First-principles data

Sb$_{2}$SeZn in #160 | r2SCAN+D3(BJ) | conventional cell volume (hexagonal axes): 343.2 Å³ | number of formula units Z: 3
Al$_{4}$Mo$_{2}$Sc in #139 | MS2 | conventional cell volume (Z = 2): 230.7 Å³